SrMnHf7O16 (P1) was studied in PBE0 (remark: the magnetic order is undecided), where its total spin moment equals 5.0 μB/formula unit.